When RbHoSeS in R3m is calculated with r²SCAN+rVV10, the unit cell volume (hexagonal axes) is 337.0 Å³, the number of atoms in the cell is 12 and the volume per atom is 28.08 Å³.
We ran r2SCAN on orthorhombic Al₂STe₂ in Imm2 and found that its unit cell volume (Z = 2) is 296.2 Å³ and its volume per atom is 29.62 Å³.
We ran r²SCAN+U on monoclinic cobalt manganese gold oxide Co₅MnAu₆O₁₂ in C2/m and found that its unit cell volume is 538.1 Å³ and its number of atoms in the cell is 48.
We ran HSE06 on monoclinic CaNdMgTaO₆ in Pc and found that its unit cell volume (Z = 2) is 242.8 Å³.
When tetragonal barium titanium oxide Ba₂TiO₄ in I4/mmm is calculated with r2SCAN, the unit cell volume is 214.2 Å³ and the number of atoms in the cell is 14.
When monoclinic GeCl₄ in C2/c is calculated with rev-vdW-DF2, the unit cell volume is 578.1 Å³, the number of atoms in the cell is 20 and the volume per atom is 28.90 Å³.
We ran r²SCAN+U on rhombohedral PbMo(BO₃)₂ in R3̄ and found that its unit cell volume (hexagonal axes, Z = 3) is 358.5 Å³ and its volume per atom is 11.95 Å³.
When tetragonal intermetallic LaCuZnGa₂ in I4̄m2 is calculated with HSE12+SOC, the unit cell volume is 192.8 Å³, the number of formula units Z is 2 and the volume per atom is 19.28 Å³.
We ran HSE06 on ZnGeAsP in Cc and found that its unit cell volume (Z = 4) is 342.2 Å³.
When tetragonal palladium beryllium iodide Pd₄BeI in I4/mmm is calculated with r2SCAN, the unit cell volume (Z = 4) is 415.0 Å³.
When LuIr2 in Fd-3m is calculated with OFR2, the unit cell volume is 411.1 Å³ and the number of atoms in the cell is 24.
We ran r2SCAN on cubic indium oxide In₃O₄ in Fd3̄m and found that its unit cell volume (Z = 8) is 795.2 Å³.
When hexagonal Co₆SiGe₂ in P6̄2m is calculated with PBEsol, the unit cell volume is 99.06 Å³ and the number of formula units Z is 1.
When Mn2TeO6 in P312 is calculated with r2SCAN, the unit cell volume is 99.72 Å³ and the number of formula units Z is 1.
We ran r²SCAN+SOC on orthorhombic lanthanum mercury silicide LaHg₃Si in Fmm2 and found that its unit cell volume is 465.9 Å³ and its number of atoms in the cell is 20.
When triclinic CsK₄GeO₃(NH)(NH₂) in P1 is calculated with r2SCAN, the unit cell volume is 232.0 Å³ and the number of atoms in the cell is 14.
We ran PET-OMat-S (machine-learned potential) on tetragonal intermetallic FeCoNi in I4mm and found that its unit cell volume (Z = 2) is 66.70 Å³ and its volume per atom is 11.12 Å³.
We ran LDA on zincblende AlP and found that its unit cell volume (Z = 4) is 160.3 Å³.
We ran rev-vdW-DF2 on monoclinic Hg₃(SO₄)S₂ in Cm and found that its unit cell volume (Z = 2) is 379.2 Å³ and its volume per atom is 18.96 Å³.
We ran SevenNet-l3i5 (machine-learned potential) on orthorhombic BC₂P in Pmm2 (remark: doubtful: it relaxed to a cell whose proportions differ from the given one's by over 8%) and found that its unit cell volume (Z = 1) is 33.84 Å³.
We ran PET-OMat-S (machine-learned potential) on monoclinic VPO₅ in C2/c (remark: doubtful: it relaxed to a cell whose proportions differ from the given one's by over 8%) and found that its unit cell volume (28 atoms) is 339.2 Å³ and its volume per atom is 12.12 Å³.
When Rb2ZnI4 in P21/m is calculated with r2SCAN, the unit cell volume is 625.7 Å³, the number of formula units Z is 2 and the volume per atom is 44.69 Å³.
When trigonal tungsten molybdenum nitride WMoN₂ in P3m1 is calculated with LDA, the unit cell volume is 45.53 Å³ and the number of formula units Z is 1.
We ran PBE on tetragonal ordered In₀.₇₅Ga₀.₂₅S in I4̄2m and found that its unit cell volume (16 atoms) is 403.8 Å³ and its volume per atom is 25.24 Å³.
We ran LDA on orthorhombic lithium barium strontium phosphide Li₂BaSrP₂ in Imm2 and found that its unit cell volume is 542.4 Å³, its number of formula units Z is 4 and its volume per atom is 22.60 Å³.
We ran r²SCAN+D4 on orthorhombic Si₂(CN₂)N₂ in Aea2 and found that its unit cell volume (28 atoms) is 366.0 Å³.
We ran r²SCAN+rVV10 on tetragonal lanthanum vanadium phosphide LaVP₂ in P4/nmm and found that its unit cell volume is 154.7 Å³, its number of atoms in the cell is 8 and its volume per atom is 19.34 Å³.
We ran PBEsol on tetragonal intermetallic Ag₂PdSn in P4/nmm and found that its unit cell volume is 138.5 Å³ and its number of atoms in the cell is 8.
We ran r²SCAN+D3(BJ)-ATM+SOC on orthorhombic In₄NSb₃ in Pmm2 and found that its unit cell volume (8 atoms) is 229.5 Å³.
We ran PBEsol on trigonal lithium yttrium telluride LiYTe₂ in P3̄m1 and found that its unit cell volume is 109.1 Å³ and its number of atoms in the cell is 4.
We ran r²SCANh on monoclinic calcium aluminum sulfide CaAl₂S₄ in Pc and found that its unit cell volume (Z = 2) is 334.7 Å³.
We ran Stillinger-Weber (force field) on Zn2Cd2STe3 in C2 and found that its unit cell volume is 457.7 Å³ and its number of formula units Z is 2.